Within HSE06, Ti2TaAl3 in Pmmm (remark: without LO-TO splitting) is found to have an ω_max(Γ) of 322 cm-1.